Ga2 Nd1 Zn2 [I4/mmm, tetragonal] was studied in anisotropic Eliashberg theory in r2SCAN, where its anisotropic Migdal–Eliashberg critical temperature T_c calculated with r²SCAN equals 0.0 K.